r2SCAN gives tetragonal MgRhSr [I4/mmm, No. 139] a formation energy relative to the convex hull of 46 meV/atom, a cohesive energy E<sub>c</sub> of 3.27 eV atom⁻¹, a total density of states (TDOS) at E<sub>F</sub> of 0.45 per eV per atom, a bare linear specific-heat coefficient γ<sub>b</sub> of 3.15 mJ/(mol K²) and a ρ<sub>calc</sub> of 4.89 g cm⁻³.